DFT results

Y4IrPd3 in #25; r2SCAN; calculated E_gap with SO coupling 0.00 eV
Ca2HgSn in #225; r2SCAN (remark: doubtful: the gap is so narrow that the bands may be crossed or inverted); calculated bandgap energy 0.12 eV
LaBiS3 in #14; r2SCAN+rVV10; energy above the ground-state hull 86 meV per atom; atomization energy per atom 4.62 eV atom⁻¹; crystallographic density Dx 5.68 g/cm³; DFT+SOC formation energy -1.357 eV atom⁻¹
U2ScB6C3 in #191; r2SCAN; total magnetic moment per atom 0.00 μB per atom
Mo, (110) in-plane biaxial strain of -1.6%; WC; calculated bandgap energy 0.00 eV; vs measured: unstrained Mo (Im-3m): band gap 0 eV (a metal, no gap)
BiCdI2 in #164; r2SCAN+rVV10; mean atomic volume 36.9 A^3/atom
LaPd2As2 in #129; r2SCAN; Re(ε) at 633 nm 3.3; Im(ε) at 633 nm 12
Mg2FePdGe2 in P4/nmm, double counting: fixed, kelvin: 600; PBEsol+DMFT at 600 K with a fixed double counting; proportion of states on the magnetic ions at the poorer edge of the DMFT band gap, defined as 0 if the gap is absent or set by a broad band 0.00 %